First-principles data

[DFT-PBEsol] Hf2TiNi2 [Immm]: unit-cell volume = 160.3 Å³, number of formula units Z = 2, volume per atom = 16.03 Å³
[GFN1-xTB (tight binding)] hexagonal Ge₃Si [P6̄m2]: unit-cell volume = 189.7 Å³, number of formula units Z = 2
[DFT-r2SCAN] orthorhombic CuScOSe [P222₁]: unit-cell volume (16 atoms) = 300.0 Å³
[DFT-PBEsol] Co5Al7 [Amm2]: unit-cell volume (Z = 2) = 299.7 Å³
[DFT-HSE06] Zn2SeTe [I-42d]: unit-cell volume = 415.3 Å³, number of atoms in the cell = 16
[DFT-PBE] trigonal Ba₃ZrHf₂O₉ [P3̄m1]: unit-cell volume = 224.4 Å³, number of atoms in the cell = 15, volume per atom = 14.96 Å³
[rVV10] ScSnTe3 [P-31m]: unit-cell volume = 341.6 Å³, number of formula units Z = 2, volume per atom = 34.16 Å³
[PET-OMAD-S (machine-learned potential)] monoclinic SiO₂ [C2]: unit-cell volume = 414.2 Å³, number of formula units Z = 8
[EAM (force field)] cubic AlCu [Pm3̄m]: unit-cell volume (Z = 1) = 27.96 Å³
[WC] monoclinic Cs₂PdHg₂Cl₈ [C2/m]: unit-cell volume (26 atoms) = 690.3 Å³
[DFT-r2SCAN] Mg2HfO4 [P4122]: unit-cell volume (Z = 4) = 327.0 Å³, volume per atom = 11.68 Å³
[rev-vdW-DF2] CsCl-type RhMg [Pm-3m]: unit-cell volume (2 atoms) = 29.78 Å³, volume per atom = 14.89 Å³
[PET-OMat-S (machine-learned potential)] cubic LaSi₂ [P4₁32]: unit-cell volume = 266.1 Å³, number of formula units Z = 4
[DFT-PBEsol] trigonal LaSc₂NC₂ [P3̄m1]: unit-cell volume = 84.23 Å³, number of atoms in the cell = 6
[r2SCAN+U] tetragonal CrSnSbO₆ [P4₂nm]: unit-cell volume (18 atoms) = 202.1 Å³, volume per atom = 11.23 Å³
[DFT-r2SCAN] cubic BaP₂N₄ [F4̄3m]: unit-cell volume = 402.9 Å³, number of formula units Z = 4, volume per atom = 14.39 Å³